Computed values

NaMgBr₃ (P6̄c2, No. 188) by r2SCAN+rVV10 -> E_hull 60 meV atom⁻¹, cohesive energy 3.16 eV per atom, ρ 3.55 g/cm^3
C₁₀H₁₀Cd₂N₄O₁₀ (P2₁/c, No. 14) by r2SCAN+rVV10 -> E_hull 128 meV atom⁻¹, cohesive energy 4.90 eV per atom, ρ 2.70 g/cm^3
FeVAsO6 (P42nm) by r2SCAN+U -> E_hull 4 meV atom⁻¹, ρ 5.26 g/cm^3
Na5Li3Ti5O14 (P1) by r2SCAN -> E_hull 17 meV atom⁻¹, cohesive energy 5.52 eV per atom, ρ 3.48 g/cm^3
CoF₂·2H₂O (P1̄, No. 2) by r2SCAN+U+rVV10 -> E_hull 8 meV atom⁻¹, ρ 3.03 g/cm^3
CsCeS₂F (P2₁/m, No. 11) by r2SCAN+rVV10 -> E_hull 56 meV atom⁻¹, cohesive energy 4.88 eV per atom, ρ 3.98 g/cm^3
Rb₄SiTe₄ (P4₂/nmc, No. 137) by r2SCAN+rVV10 -> E_hull 19 meV atom⁻¹, cohesive energy 3.00 eV per atom, ρ 3.83 g/cm^3, SOC-corrected formation energy -0.979 eV per atom
Rb₂LiMoF₆ (Fm3̄m, No. 225) by r2SCAN+U -> E_hull 0.0 meV atom⁻¹, ρ 4.44 g/cm^3
DyTaO₄ (C2/c, No. 15) by r2SCAN (remark: 4f levels left out) -> E_hull 0.0 meV atom⁻¹, ρ 9.23 g/cm^3, SOC-corrected formation energy -3.565 eV per atom
AcIF₂ (P3̄m1, No. 164) by r2SCAN+rVV10 -> E_hull 0.0 meV atom⁻¹, cohesive energy 5.50 eV per atom, ρ 6.79 g/cm^3, SOC-corrected formation energy -3.720 eV per atom
K₃TlCe₂S₆ (C2/m, No. 12) by r2SCAN+rVV10 -> E_hull 37 meV atom⁻¹, cohesive energy 4.36 eV per atom, ρ 3.97 g/cm^3, SOC-corrected formation energy -1.661 eV per atom
Ra2Mn(OH)6 (P21/c) by r2SCAN+U -> E_hull 0.0 meV atom⁻¹, ρ 5.83 g/cm^3, SOC-corrected formation energy -1.794 eV per atom